Computed values

When RuO2F (Pnna) is calculated with r2SCAN meta-GGA, the magnetic transition temperature from mean-field theory (MFT) is 1130 K, the Curie–Weiss temperature is -940 K, the magnon bandwidth is 291 meV, the maximum magnon velocity v_max is 120 km/s and the smallest spin wave velocity is 14 km/s.
When IrMnTi4 (P4/mmm, No. 123) is calculated with r2SCAN meta-GGA, the magnetic transition temperature from mean-field theory (MFT) is 526 K, the Curie–Weiss temperature is 501 K and the magnon bandwidth is 394 meV.
When C12H10CuN2O6 (Cc, No. 9) is calculated with r²SCAN+rVV10, the magnetic transition temperature from mean-field theory (MFT) is 86 K, the Curie–Weiss temperature is -86 K, the magnon bandwidth is 44 meV and the maximum magnon velocity v_max is 41 km/s.
We ran r2SCAN meta-GGA on CaIrO6Sc (P-31c, No. 163) and found that its magnetic transition temperature from mean-field theory (MFT) is 182 K, its Curie–Weiss temperature is 182 K and its magnon bandwidth is 68 meV.
When AlO2Rh (R-3m, No. 166) is calculated with r2SCAN meta-GGA, the magnetic transition temperature from mean-field theory (MFT) is 120 K, the Curie–Weiss temperature is 120 K and the magnon bandwidth is 269 meV.
When MnS3Sn2 (Pnma, No. 62) is calculated with r2SCAN meta-GGA, the magnetic transition temperature from mean-field theory (MFT) is 273 K and the Curie–Weiss temperature is -304 K.
We ran r2SCAN meta-GGA on Ca3Mo2O7 (Cmc21, No. 36) and found that its magnetic transition temperature from mean-field theory (MFT) is 325 K, its Curie–Weiss temperature is -420 K, its maximum magnon velocity v_max is 34 km/s and its smallest spin wave velocity is 6.4 km/s.
When BaKO3Rh (C2/m, No. 12) is calculated with r2SCAN meta-GGA, the magnetic transition temperature from mean-field theory (MFT) is 59 K, the Curie–Weiss temperature is -105 K, the magnon bandwidth is 15 meV and the maximum magnon velocity v_max is 7.3 km/s.
We ran r2SCAN meta-GGA on AuGaTi (P63/mmc, No. 194) and found that its magnetic transition temperature from mean-field theory (MFT) is 241 K, its Curie–Weiss temperature is 92 K and its magnon bandwidth is 244 meV.
When BaBiCoO4 (P-1, No. 2) is calculated with r²SCAN+U (remark: Some of its fitted couplings may be false, so none of these values can be relied on), the magnetic transition temperature from mean-field theory (MFT) is 47 K, the Curie–Weiss temperature is -33 K, the magnon bandwidth is 7.4 meV, the maximum magnon velocity v_max is 3.3 km/s and the smallest spin wave velocity is 0.38 km/s.